| formula | space group | system | method | lowest optical-branch frequency at the BZ center (negative for an imaginary mode) [cm⁻¹] |
|---|---|---|---|---|
| CaOsPtSi2 | I-4m2 | - | r2SCAN | 123.4 |
| LuAuSi | P63mc | - | MACE-MPA-0 (machine-learned potential) | 66.97 |
| AuF2 | Cmce | -2% uniaxial strain along [001] | rVV10 | 63.01 |
| Pd2B | P63/mmc | - | HSE06 | 41.36 |